First-principles data

Q: What does optB86b-vdW give for Mg3Al2Si3O12 garnet?
A: The unit cell volume (Z = 8) is 1523 Å³ and the volume per atom is 9.520 Å³.

Task: estimate the MACE-MPA-0 (machine-learned potential) result for ScSn3Si4 [Pm-3m, no. 221].
Answer: unit cell volume (Z = 1) 175.2 Å³

Task: estimate the LDA result for TiRh2Al [P4/mmm, no. 123].
Answer: cell volume V 54.32 Å³, number of formula units Z 1 and volume per atom 13.58 Å³

Task: estimate the r2SCAN+U+rVV10 result for spinel cobalt orthotitanate [Fd-3m, no. 227].
Answer: unit-cell volume (Z = 8) 598.1 Å³ and volume per atom 10.68 Å³